{"formula": "hexagonal YAuGe", "sg": "P-62m", "xc": "r2SCAN meta-GGA", "shear modulus [GPa]": 51.7, "Young's modulus [GPa]": 133, "Poisson ratio": 0.28, "density [g/cm³]": 9.72, "hydrostatic bulk modulus [GPa]": 101, "universal anisotropy index": 0.10}
{"formula": "rhombohedral FePt2Au", "sg": "R-3m", "xc": "r2SCAN meta-GGA", "bulk modulus [GPa]": 198}
{"formula": "tetragonal Pb4Fe3O8Cl", "sg": "P4/mmm", "case": "at 12 GPa", "xc": "HSE06 hybrid DFT", "net magnetic moment [μB/atom]": 0.69}
{"formula": "hexagonal Y6MoSb2", "sg": "P-62m", "xc": "r²SCAN+rVV10", "states at the Fermi level [per eV per atom]": 0.52}
{"formula": "rhombohedral MgGe2Zn2O5", "sg": "R3m", "xc": "r2SCAN meta-GGA", "mean electron effective mass [m_e]": 0.83}
{"formula": "(011) orthorhombic La3B2N4 surface", "sg": "Immm", "case": "outermost layer half a layer of La, subsurface N", "xc": "r2SCAN meta-GGA", "tensile surface stress averaged over directions [N/m]": 0.8}
{"formula": "tetragonal Sr2Ru5Ga9", "sg": "I4/mmm", "xc": "r2SCAN meta-GGA", "nearest neighbours (Ru–Ga) [Å]": 2.42, "nearest neighbours (Ga–Ga) [Å]": 2.58, "nearest neighbours (Sr–Ga) [Å]": 3.06}
{"formula": "KPbPSe4", "sg": "P21/m", "xc": "r²SCAN+rVV10", "electrons per atom (filled shells, K 3p)": 6.0, "band centre from the valence band top (filled shells, K 3p) [eV]": -13.43, "electrons per atom (filled shells, Pb 6s)": 2.0, "band centre from the valence band top (filled shells, Pb 6s) [eV]": -6.83, "electrons per atom (filled shells, Pb 6p)": 1.5, "electrons per atom (filled shells, P 3p)": 2.9}
{"formula": "monoclinic Pd8BAs2", "sg": "C2/m", "xc": "r2SCAN meta-GGA", "electrons per atom (filled shells, Pd 4d)": 9.2, "band centre from the Fermi level (filled shells, Pd 4d) [eV]": -3.06, "electrons per atom (filled shells, B 2p)": 2.3, "band centre from the Fermi level (filled shells, B 2p) [eV]": -4.24, "electrons per atom (filled shells, As 4s)": 1.6, "band centre from the Fermi level (filled shells, As 4s) [eV]": -12.06}
{"formula": "orthorhombic Ni2InAs", "sg": "Pbcm", "xc": "r2SCAN meta-GGA", "interband ε2 (3 eV)": 12, "interband ε2 (5 eV)": 8.2}
{"formula": "orthorhombic CaIrIn", "sg": "Pnma", "xc": "r2SCAN meta-GGA", "states at Fermi level with spin-orbit coupling [per eV per atom]": 0.47}
{"formula": "trigonal NiTcBr6", "sg": "P-31m", "xc": "r²SCAN+U+rVV10 shifted to the HSE06 gap", "refractive index at long wavelengths": 2.27, "electronic permittivity": 5.14, "refractive index at 589 nm": 2.49, "birefringence at long wavelengths": 0.161, "birefringence at 589 nm": 0.216, "onset of direct absorption at 1 per μm [eV]": 2.65}
{"formula": "monoclinic Na3SbO4", "sg": "P2/c", "xc": "r2SCAN meta-GGA", "electron mass (at 2° from the normal to the ab plane) [m_e]": 0.37, "electron mass (along b) [m_e]": 0.42, "electron mass (at 2° from a) [m_e]": 0.47}
{"formula": "monoclinic Ag5Rh2F12", "sg": "C2/m", "xc": "r2SCAN meta-GGA", "electron mass (along a) [m_e]": 3.7, "electron mass (along b) [m_e]": 6.5}
{"formula": "trigonal CaTiSeO6", "sg": "P312", "xc": "r2SCAN meta-GGA", "calculated smallest direct gap [eV]": 2.717}
{"formula": "amorphous Mg40Ti21Zr18B21", "xc": "r2SCAN meta-GGA", "remark": "a learned potential made the glass; the alloy has partly unmixed; this method failed its lab check", "total thermal conductivity at 300 K [W/(m K)]": 4.30, "electronic thermal conductivity at 300 K [W/(m K)]": 3.76, "vibrational thermal conductivity at 300 K [W/(m K)]": 0.54}
{"formula": "orthorhombic C5H5CuN3O5", "sg": "Pnma", "xc": "r²SCAN+rVV10 shifted to the HSE06 gap", "onset of direct absorption at 1 per μm [eV]": 3.79, "calculated onset above band gap [eV]": 0.03, "onset of direct absorption at 10 per μm [eV]": 3.82, "direct absorption at 589 nm [per μm]": 0.00, "efficiency of an ideal solar cell 0.5 μm thick by direct absorption [%]": 0.3}
{"formula": "hexagonal Nb3WS6", "sg": "P6322", "xc": "r2SCAN meta-GGA", "bulk modulus [GPa]": 118}
{"formula": "orthorhombic Mg3Ni2Ga9", "sg": "Immm", "xc": "r2SCAN meta-GGA", "resistivity times mean free path along worst axis [×10⁻¹⁶ Ω m²]": 20.5}
{"formula": "HfGa3", "sg": "Pm-3m", "xc": "r2SCAN meta-GGA", "nearest neighbours (Hf–Ga) [Å]": 2.87}
{"formula": "tetragonal FeMoCoPt", "sg": "P4/nmm", "case": "1 + 1 superlattice", "xc": "PBEsol+DMFT", "largest lasting moment of a d shell in the paramagnet [μB]": 2.351, "largest instantaneous moment of a d shell [μB]": 2.676}
{"formula": "rhombohedral BP", "sg": "R-3m", "case": "at 600 K", "xc": "r2SCAN meta-GGA", "lattice thermal conductivity (a) [W/(m K)]": 150, "lattice thermal conductivity (b) [W/(m K)]": 150, "lattice thermal conductivity (c) [W/(m K)]": 120}
{"formula": "tetragonal TiFe3Al2", "sg": "P4/mmm", "case": "-2.4% biaxial strain in the (001) plane", "xc": "MS2", "volume [Å³/atom]": 12.0}
{"formula": "rhombohedral CoNiSi4", "sg": "R-3m", "xc": "r2SCAN meta-GGA", "net magnetic moment [μB/atom]": 0.00}